First-principles data

Calculations on Cs₂NiF₆ (cesium hexafluoronickelate(IV)) [Fm3̄m] with DFT (r2SCAN) yield an electron effective mass of 4.72 m_e.
With r2SCAN+rVV10, we obtain for AgBr₂Cl [Cm] a distance to the next valence band of 0.78 eV.